DFT results

Within DFT-r2SCAN, KCuThS3 (Cmcm) is found to have an elastic constant (C11) of 102 GPa, an elastic constant (C12) of 17.3 GPa, an elastic constant (C13) of 16.8 GPa, an elastic constant (C22) of 35.4 GPa, an elastic constant (C23) of 17.0 GPa and an elastic constant (C33) of 121 GPa.
Within DFT-r2SCAN, orthorhombic GeSi (No. 51) is found to have a highest phonon frequency of 486 cm-1, a mean phonon frequency of 263 cm-1, a Debye temperature of the mean phonon frequency of 505 K, a widest phonon gap of 15 cm-1, a zero point energy of 48.9 meV/atom and an isochoric specific heat at 298 K of 0.425 J/(g K).
triclinic ZnV2O2F8 (No. 2) was studied in r2SCAN+rVV10, where its electron effective mass equals 17.00 electron masses.
Within DFT (LDA), monoclinic In3NAsSb (No. 8) is found to have a density of states within about 0.4 eV of the Fermi level of 0.190 states/eV per atom.
monoclinic Li2AgYBr6 (No. 5) was studied in r2SCAN+rVV10, where its energy above hull equals 12 meV/atom, its cohesive energy equals 3.59 eV/atom and its density equals 4.32 g/cm³.
Within a learned potential, Si0.63Sc0.29Al0.08O1.388N0.284 glass is found to have a density of 2.823 g/cm³, a number density of 76.900 atoms/nm³ and a mean coordination of the cations of 4.496.
Within r2SCAN+U, tetragonal Sr2YCoO5 (No. 123) is found to have a volume of 14 Å³ per atom.
the (001) monoclinic titanium tritelluride surface (No. 11) was studied in r2SCAN+rVV10, where its surface energy equals 0.2 J/m².